{"compound": "zinc-blende gallium nitride", "space_group": "No. 216", "system": "temperature: 300 K", "method": "r²SCAN", "50% quantile of the κL-weighted phonon frequency distribution [1/cm]": 146, "90% quantile of the κL-weighted phonon frequency distribution [1/cm]": 229}
{"compound": "alpha-YSF", "space_group": "P4/nmm", "system": "at 600 K", "method": "r²SCAN", "50% quantile of the κL-weighted phonon frequency distribution [1/cm]": 90, "90% quantile of the κL-weighted phonon frequency distribution [1/cm]": 245}
{"compound": "antifluorite dimagnesium carbide", "system": "temperature: 300 K", "method": "r²SCAN", "50% quantile of the κL-weighted phonon frequency distribution [1/cm]": 165, "90% quantile of the κL-weighted phonon frequency distribution [1/cm]": 326}
{"compound": "IrF4", "space_group": "Fdd2", "system": "at 300 K", "method": "r²SCAN", "50% quantile of the κL-weighted phonon frequency distribution [1/cm]": 39, "90% quantile of the κL-weighted phonon frequency distribution [1/cm]": 90}
{"compound": "monoclinic S6 Sc1 Y3", "space_group": "No. 11", "system": "temperature: 600 K", "method": "r²SCAN", "50% quantile of the κL-weighted phonon frequency distribution [1/cm]": 53, "90% quantile of the κL-weighted phonon frequency distribution [1/cm]": 141}
{"compound": "spinel CuFeCr4S8", "system": "temperature: 300 K", "method": "r²SCAN", "50% quantile of the κL-weighted phonon frequency distribution [1/cm]": 56, "90% quantile of the κL-weighted phonon frequency distribution [1/cm]": 145}
{"compound": "half-Heusler YAuSn", "space_group": "No. 216", "system": "temperature: 600 K", "method": "r²SCAN", "50% quantile of the κL-weighted phonon frequency distribution [1/cm]": 37, "90% quantile of the κL-weighted phonon frequency distribution [1/cm]": 110}
{"compound": "triclinic B2 Fe1 O4", "space_group": "No. 2", "system": "temperature: 300 K", "method": "r2SCAN+U", "50% quantile of the κL-weighted phonon frequency distribution [1/cm]": 115, "90% quantile of the κL-weighted phonon frequency distribution [1/cm]": 471}
{"compound": "trigonal manganese hexacyanoosmate(II)", "space_group": "No. 162", "system": "temperature: 300 K", "method": "r²SCAN", "50% quantile of the κL-weighted phonon frequency distribution [1/cm]": 46, "90% quantile of the κL-weighted phonon frequency distribution [1/cm]": 120}
{"compound": "rhombohedral C4 Mg3 O12 Sr1", "space_group": "No. 155", "system": "temperature: 600 K", "method": "r²SCAN", "50% quantile of the κL-weighted phonon frequency distribution [1/cm]": 93, "90% quantile of the κL-weighted phonon frequency distribution [1/cm]": 298}
{"compound": "orthorhombic As2 Ba2 Mn1", "space_group": "No. 72", "system": "temperature: 300 K", "method": "r2SCAN+rVV10", "50% quantile of the κL-weighted phonon frequency distribution [1/cm]": 37, "90% quantile of the κL-weighted phonon frequency distribution [1/cm]": 91}
{"compound": "monoclinic Ba2 Mg2 P3", "space_group": "No. 12", "system": "temperature: 300 K", "method": "r2SCAN+rVV10", "50% quantile of the κL-weighted phonon frequency distribution [1/cm]": 42, "90% quantile of the κL-weighted phonon frequency distribution [1/cm]": 159}
{"compound": "BeGeN2", "space_group": "Pna21", "system": "at 300 K", "method": "r²SCAN", "50% quantile of the κL-weighted phonon frequency distribution [1/cm]": 106, "90% quantile of the κL-weighted phonon frequency distribution [1/cm]": 189}
{"compound": "orthorhombic Ca1 Mg2 Se3", "space_group": "No. 71", "system": "temperature: 300 K", "method": "r²SCAN", "50% quantile of the κL-weighted phonon frequency distribution [1/cm]": 62, "90% quantile of the κL-weighted phonon frequency distribution [1/cm]": 154}